Calculated properties

Calculations on Ge at the As position (GeAs) (site 1 of 2) in Ga4PAs2Sb (Pm, No. 6) (1 in 8) with PET-OMat-S (machine-learned potential) yield a ΔE_sub of 0.82 eV.

With r²SCAN+U, we obtain for LiCaNiF6 (P-31c) a ⟨μ_spin(Ni)⟩ including induced moments of 3 Bohr magnetons.

Calculations on SrSn2Se5 (Cmcm, No. 63) with r²SCAN+rVV10 yield a bulk modulus B_0 of 46 GPa.

Calculations on monolayer Sb2Te3 on Al(110) with r²SCAN+rVV10 yield an unrelaxed work of adhesion of 0.748 J/m², an interlayer distance of 2.52 angstrom and a WF of the contact of 4.11 eV.

With r²SCAN+rVV10, we obtain for hexagonal NbN (10-10) on Ru (10-10) a W_sep of 3.41 J/m², a minimum interfacial distance of 2.06 angstrom and a ΔΦ (NbN relative to Ru) of 0.665 eV.

Calculations on ScB4N5 (I-4m2, No. 119) with SevenNet-l3i5 (machine-learned potential) yield an atomic volume of 7.2 Å³/atom.

With r2SCAN meta-GGA, we obtain for zeolite ABW-type LiZnAsO4·H2O an elastic stiffness C11 of 70.6 GPa, an elastic stiffness C12 of 33.5 GPa, an elastic stiffness C13 of 19.2 GPa, an elastic stiffness C22 of 56.4 GPa, an elastic stiffness C23 of 14.2 GPa and an elastic stiffness C33 of 66.5 GPa.

With r²SCAN+rVV10, we obtain for AgBi3 (P3m1, No. 156) a ρ of 9.87 g/cm³, an energy above the convex hull of competing phases of 19 meV per atom, an E_coh of 2.68 eV per atom and a N(E_F) of 0.15 per eV per atom.